Computed values

BaNb2O11As2 in R-3m, no. 166 / derived from G₀W₀@HSE06 / G₀W₀ quasiparticle gap opening relative to HSE06 0.97 eV